Calculated properties

- CsCl-type CoGa: PBEsol unit cell volume 22.90 Å³, number of formula units Z 1, volume per atom 11.45 Å³
- tetragonal TaTiNb4Si4 in P4/m, tetragonal: HSE06 unit-cell volume 154.9 Å³, number of formula units Z 1
- orthorhombic LiFeVO4 in Imma, orthorhombic: r²SCAN+U cell volume 288.1 Å³, number of formula units Z 4, volume per atom 10.29 Å³
- tetragonal Pd5AgS in P4/mmm, tetragonal: PET-OMat-S (machine-learned potential) cell volume (Z = 1) 110.8 Å³
- orthorhombic CoP in Pnma, orthorhombic: LDA unit cell volume (8 atoms) 86.48 Å³, volume per atom 10.81 Å³
- monoclinic Zn2Ge2Bi3As in C2, monoclinic: PBEsol cell volume V (Z = 2) 459.1 Å³, volume per atom 28.69 Å³
- orthorhombic WOCl3 in Cmcm, orthorhombic: r²SCAN+rVV10 volume of the unit cell 442.0 Å³, number of atoms in the cell 20, volume per atom 22.10 Å³
- rhombohedral Ga4B3N7 in R3m, rhombohedral: HSE06 volume of the unit cell (hexagonal axes) 376.5 Å³, number of atoms in the cell 42
- hexagonal Mg2Cu in P6_3/mmc, hexagonal: PBEsol volume of the unit cell 103.4 Å³, number of formula units Z 2
- Sr2AuIn3 in Cm: r²SCAN unit-cell volume (12 atoms) 337.8 Å³, volume per atom 28.15 Å³
- monoclinic Yb2GaAsO6 in C2/m, monoclinic: r²SCAN conventional cell volume (20 atoms) 222.8 Å³
- rhombohedral RbLi6NpO6 in R-3m, rhombohedral: r²SCAN cell volume V (hexagonal axes) 464.1 Å³, number of atoms in the cell 42
- trigonal ordered In0.5Ga0.5P0.5As0.5 in P3m1, trigonal: optB88-vdW conventional cell volume (8 atoms) 203.7 Å³, volume per atom 25.47 Å³
- monoclinic Hf2Zr2Ta2O13 in C2/m, monoclinic: r²SCAN cell volume V (Z = 2) 535.0 Å³
- CaMgTe4 in P21/c: PBEsol unit cell volume 376.4 Å³, number of formula units Z 2
- monoclinic Ba2VF6 in P2_1/c, monoclinic: r²SCAN+U unit cell volume (Z = 2) 308.0 Å³